Simulation summary

- Al2 Ce2 La3 Ru3 in I2₁3, #199: a learned potential, at 300 K with vibrations, on a structure that the potential relaxed and DFT didn't vibrationally corrected equilibrium volume at room temperature (machine learning interatomic potential) 24.03 A^3/atom
- RbCuCl3 in Pbcn: r²SCAN volumetric mass density 3.27 g/cc, energy above the convex hull of competing phases -7 meV per atom, atomisation energy per atom 3.08 eV/atom
- F4 Rb1 Sc1 in P4/mmm, #123: the Bethe-Salpeter equation (on r2SCAN's bands) lowest singlet exciton binding energy from the Bethe–Salpeter equation 2.753 eV, energy separation from S1 to the first bright excitonic state 0.000 meV, total oscillator strength per unit volume of the lowest-energy bright exciton 0.19 per nm³, f_osc (first bright exciton, optimal polarization) 0.3 per nm³, ΔEST 186.0 meV
- Al1 Br5 Sb2 Se2 in P1̄, #2: r2SCAN+D4 calculated minimum direct band gap 2.33 eV
- C1 F2 Y2 in P3̄m1, #164: r²SCAN formation energy per atom -2.70 eV/atom
- Cu2 Lu1 Si2 in I4/mmm, #139: r²SCAN bulk modulus B 129 GPa
- lutetium tetraboride in P4/mbm, #127: r²SCAN volume per atom 9.8 A^3/atom
- Ag3 Sb1 in P3̄m1, #164: PBE (remark: doubtful) average vF 11.26 10⁵ m/s
- CsV3O8 in P-3m1: r²SCAN formation energy per atom -2.48 eV/atom
- magnesium metagermanate ilmenite, at 8 GPa: PET-OMAD-S (machine-learned potential) second-order elastic constant C44 98.27 GPa, Poisson's ratio (Voigt–Reuss–Hill average) 0.283, speed of sound (longitudinal, polycrystalline) 8.278 km/s, polycrystalline shear wave velocity 4.553 km/s, θD^el 716.2 K; vs experiment: MgGeO3 (ilmenite structure, R-3) at ambient pressure: longitudinal speed of sound = 7.97 km/s (polycrystal), transverse speed of sound = 4.21 km/s (polycrystal)
- Cs1 Sb1 Te3 in P2₁/c, #14: HSE06 calculated energy gap 0.89 eV
- hexagonal Na3Sb in P63/mmc: PBEsol second-order elastic constant C33 48.17 GPa, second-order elastic constant C44 8.59 GPa, Poisson's ratio (Voigt–Reuss–Hill average) 0.243, speed of sound (longitudinal, polycrystalline) 3.701 km/s, polycrystalline shear wave velocity 2.157 km/s, θD^el 231.9 K
- C1 N1 Nb1 Zr1 in P3m1, #156: r²SCAN calculated energy gap 0.00 eV
- Al2 C2 Ti1 W3 in P3m1, #156: r²SCAN volume per atom 13.2 A^3/atom
- platinum disulphide, free-standing 2D crystal, 2L, parallel, top-layer S over bottom-layer Pt: HSE06@PBE calculated energy gap 1.98 eV
- Al1 Ga1 In1 P3 in P3m1, #156: GFN1-xTB (tight binding) lowest ω_opt(Γ) (< 0 if imaginary) 50.03 1/cm
- As1 Er1 O1 Zn1 in P4/nmm, #129: r²SCAN volume per atom 16.8 A^3/atom
- zinc-blende InP in F-43m, +2.4% uniaxial strain along [111]: PBE CBM effective mass 0.03 m₀; vs experiment: unstrained InP (F-43m): electron mass = 0.075 m_e (300 K)
- zinc-blende CdS in F-43m, +2.25% biaxial strain in the (110) plane: LDA energy relative to the unstrained structure 6.959 meV per atom, avg. in-plane stress (+ = tension) 2.197 GPa
- As2 Ba2 Mn4 Te3 in I4/mmm, #139: HSE06 calculated energy gap 1.45 eV
- I1 Si1 Y2 in R3̄m, #166: phonons alone in PBEsol, at 300 K electronic mean free path ℓ at room temperature 7.3 nm
- Be1 Cu2 O4 Si1 in C222, #21: r²SCAN volume per atom 10.5 A^3/atom
- Nb2RuH in I4/mcm: linear response in PBEsol λe-ph 1.04
- As3 Cl1 Hg2 in C2/c, #15: r2SCAN+rVV10 volumetric mass density 7.41 g/cc, energy above the convex hull of competing phases -26 meV per atom, atomisation energy per atom 2.28 eV/atom
- Cl6 K1 Rb1 Sr2 in Cmmm, #65: PBE (remark: doubtful) directionally averaged hole effective mass (harmonic mean) 1.868 m₀
- La1 O4 Rb1 Ti1 in P4/nmm, #129: r²SCAN highest zone-centre vibrational wavenumber excluding the longitudinal-optical (LO) shift 870 1/cm, scattering efficiency S of the strongest band at Raman shifts from 120 to 400 cm⁻¹ 304.6 10⁻⁹ per cm and steradian, combined scattering efficiency of all Raman peaks from 120 to 400 cm⁻¹ (longitudinal optical phonons omitted) 748.9 10⁻⁹ per cm and steradian, area of the dominant Raman band in the 120–400 cm⁻¹ window normalised to the whole-spectrum area 23 %
- SrLaPtAs in R3m: r2SCAN+rVV10 formation energy per atom -1.24 eV/atom
- B1 Hg3 O3 in R3̄c, #167: r2SCAN with independent particles and HSE06's gap, at long wavelengths IPA birefringence Δn(0) in the static limit 0.375, n(0) (IPA) 2.16
- Au2 Pd1 Sn1 in P6̄m2, #187: r²SCAN (remark: without LO-TO splitting) highest-frequency Γ mode without LO–TO splitting 164 1/cm
- Au1 Ni2 Si1 in Fm3̄m, #225: PBEsol volume per atom 12.4 A^3/atom
- Br4 Cr1 Cu1 in P2/m, #10, S_{Br} center (next to 1 Cr and 2 Cu), substitution level 1/16: rVV10 substitutional energy 0.54 eV
- AlB2-type niobium diboride: r²SCAN θD^el 871.9 K; vs experiment: Debye temperature = 606 K (calorimetric, low temperature, acoustic modes only convention, low-temperature heat capacity)